First-principles data

compound & symmetry & case & method & density of states within about 0.2 eV of the Fermi energy [states/eV per atom] & intraband plasma frequency ω_p (isotropic average) [eV] & in-plane Drude plasma frequency [eV] & c-axis Drude plasma frequency [eV] & (ρλ)_avg over directions [10⁻¹⁶ Ω m²] & product of resistivity and electron mean free path in the ab plane [10⁻¹⁶ Ω m²] \\
\hline
W2N & I41/amd & on the lattice of Ti2N & PBEsol & 0.722 & 5.921 & 5.692 & 6.355 & 7.074 & 7.327 \\